Simulation summary

With r2SCAN+rVV10, we obtain for Tl3Sm2TbS6 in C2/m a nearest neighbours (Tb–S) of 2.76 Å, a nearest neighbours (Sm–S) of 2.80 Å and a nearest neighbours (Tl–S) of 3.21 Å. With r2SCAN, we obtain for La2Zr2O7 (lanthanum zirconium oxide) in Cmc21 a nearest neighbours (Zr–O) of 2.02 Å and a nearest neighbours (La–O) of 2.36 Å. With r2SCAN+rVV10, we obtain for C9H10N2O4 in P-1 a nearest neighbours (H–N) of 1.01 Å, a nearest neighbours (H–O) of 1.02 Å, a nearest neighbours (C–H) of 1.08 Å, a nearest neighbours (O–N) of 1.23 Å, a nearest neighbours (C–O) of 1.24 Å and a nearest neighbours (C–N) of 1.34 Å. Calculations on Ag2CuPuCl8 (silver copper plutonium chloride) in P-1 with r2SCAN+U+rVV10 yield a nearest neighbours (Cu–Cl) of 2.31 Å, a nearest neighbours (Ag–Cl) of 2.59 Å and a nearest neighbours (Pu–Cl) of 2.59 Å. Calculations on Ge2Sb2Te5 in Cm with r2SCAN+rVV10 yield a nearest neighbours (Ge–Te) of 2.73 Å and a nearest neighbours (Sb–Te) of 2.85 Å. With r2SCAN+rVV10, we obtain for Ba2PdAuSb2 (barium palladium gold antimonide) in P-6m2 a nearest neighbours (Au–Sb) of 2.69 Å, a nearest neighbours (Pd–Sb) of 2.69 Å and a nearest neighbours (Ba–Pd) of 3.57 Å. Calculations on Cu3Ti2Ta2O12 (copper titanium tantalum oxide) in C2/m with r2SCAN yield a nearest neighbours (Cu–O) of 1.95 Å, a nearest neighbours (Ti–O) of 1.97 Å and a nearest neighbours (Ta–O) of 1.98 Å. With r2SCAN, we obtain for CsZnAcF6 (cesium zinc actinium fluoride) in Imma a nearest neighbours (Zn–F) of 2.01 Å, a nearest neighbours (Ac–F) of 2.44 Å and a nearest neighbours (Cs–F) of 3.05 Å. With r2SCAN+rVV10, we obtain for C4H15N5O5S in P-1 a nearest neighbours (H–O) of 0.98 Å, a nearest neighbours (H–N) of 1.02 Å, a nearest neighbours (C–H) of 1.09 Å, a nearest neighbours (C–N) of 1.32 Å and a nearest neighbours (O–S) of 1.48 Å. With r2SCAN, we obtain for the Ba-In-Al compound Ba8InAl2 in Immm a nearest neighbours (Ba–Ba) of 3.50 Å, a nearest neighbours (Ba–Al) of 3.61 Å and a nearest neighbours (Ba–In) of 3.80 Å. With r2SCAN+rVV10, we obtain for CaGeTe2 in Pm a nearest neighbours (Ge–Te) of 2.79 Å and a nearest neighbours (Ca–Te) of 3.11 Å. Calculations on Rb2CeSb2O6 in C2/m with r2SCAN+rVV10 yield a nearest neighbours (Sb–O) of 1.94 Å, a nearest neighbours (Ce–O) of 2.24 Å and a nearest neighbours (Rb–O) of 3.00 Å. With r2SCAN, we obtain for LiLa3B2O8 in P-3m1 a nearest neighbours (B–O) of 1.45 Å, a nearest neighbours (Li–O) of 2.07 Å and a nearest neighbours (La–O) of 2.25 Å. With r2SCAN+rVV10, we obtain for Sr8Sb4OF2 in I4/mmm a nearest neighbours (Sr–O) of 2.45 Å, a nearest neighbours (Sr–F) of 2.47 Å, a nearest neighbours (Sr–Sb) of 3.31 Å and a nearest neighbours (Sb–F) of 3.34 Å. Calculations on the Ba-Sr-Ca compound BaSr3Ca8 in Cm with r2SCAN yield a nearest neighbours (Ca–Ca) of 3.89 Å, a nearest neighbours (Sr–Ca) of 3.96 Å and a nearest neighbours (Ba–Ca) of 4.02 Å. With r2SCAN+U, we obtain for Ba2FeO3F in P4/nmm a nearest neighbours (Fe–O) of 1.91 Å, a nearest neighbours (Ba–O) of 2.68 Å and a nearest neighbours (Ba–F) of 2.74 Å. With r2SCAN, we obtain for ordered Zr0.5Ti1.5Ge in I4mm a nearest neighbours (Ti–Ti) of 2.68 Å, a nearest neighbours (Ti–Ge) of 2.70 Å and a nearest neighbours (Zr–Ge) of 2.72 Å. Calculations on FePdAs (iron palladium arsenide) in P21/m with r2SCAN yield a nearest neighbours (Fe–As) of 2.46 Å and a nearest neighbours (Pd–As) of 2.54 Å. With r2SCAN, we obtain for the Mo-Cr-Mn-Ga compound MoCrMnGa in F-43m a nearest neighbours (Cr–Ga) of 2.66 Å, a nearest neighbours (Mo–Cr) of 2.66 Å and a nearest neighbours (Mo–Mn) of 2.66 Å. Calculations on Tl2Mn2TiS6 (thallium manganese titanium sulfide) in C2/m with r2SCAN yield a nearest neighbours (Mn–S) of 2.44 Å, a nearest neighbours (Ti–S) of 2.44 Å and a nearest neighbours (Tl–S) of 3.14 Å. With r2SCAN, we obtain for the Mn-Pt compound MnPt3 in I4/mmm a nearest neighbours (Pt–Pt) of 2.76 Å and a nearest neighbours (Mn–Pt) of 2.77 Å. With r2SCAN, we obtain for the Mn-Pt-In compound MnPt9In2 in P4/mmm a nearest neighbours (Mn–Pt) of 2.75 Å, a nearest neighbours (Pt–Pt) of 2.75 Å and a nearest neighbours (Pt–In) of 2.82 Å. Calculations on RbSbSeS in P-1 with r2SCAN+rVV10 yield a nearest neighbours (Sb–S) of 2.43 Å, a nearest neighbours (Sb–Se) of 2.58 Å and a nearest neighbours (Rb–S) of 3.31 Å. With r2SCAN+U+rVV10, we obtain for TlMnAsI6 in P312 a nearest neighbours (As–I) of 2.87 Å, a nearest neighbours (Mn–I) of 2.90 Å and a nearest neighbours (Tl–I) of 3.40 Å. With r2SCAN, we obtain for La2PdPt4Ga3 in P-4m2 a nearest neighbours (Pt–Ga) of 2.49 Å, a nearest neighbours (Pd–Pt) of 2.69 Å and a nearest neighbours (La–Pt) of 3.10 Å. With r2SCAN+rVV10, we obtain for C5H9Br3O2 in P21/m a nearest neighbours (C–H) of 1.09 Å, a nearest neighbours (C–O) of 1.43 Å and a nearest neighbours (C–Br) of 1.94 Å. With r2SCAN, we obtain for NbNiRh2 in P4/mmm a nearest neighbours (Nb–Rh) of 2.67 Å and a nearest neighbours (Ni–Rh) of 2.67 Å. Calculations on Rb2KCaBr5 in Immm with r2SCAN+rVV10 yield a nearest neighbours (Ca–Br) of 2.72 Å, a nearest neighbours (Rb–Br) of 3.36 Å and a nearest neighbours (K–Br) of 3.92 Å. With r2SCAN, we obtain for Ba3Pd2Ga2 in Immm a nearest neighbours (Ga–Ga) of 2.52 Å, a nearest neighbours (Pd–Ga) of 2.58 Å and a nearest neighbours (Ba–Pd) of 3.26 Å. Calculations on the La-Mn-Al compound LaMn2Al3 in P6/mmm with r2SCAN yield a nearest neighbours (Mn–Al) of 2.68 Å and a nearest neighbours (La–Mn) of 3.19 Å. Calculations on the Pd-Au compound Pd3Au in Imm2 with r2SCAN yield a nearest neighbours (Pd–Au) of 2.78 Å and a nearest neighbours (Pd–Pd) of 2.79 Å. With r2SCAN, we obtain for the Ca-Y-Pd compound CaYPd2 in Fm-3m a nearest neighbours (Ca–Pd) of 3.02 Å and a nearest neighbours (Y–Pd) of 3.02 Å.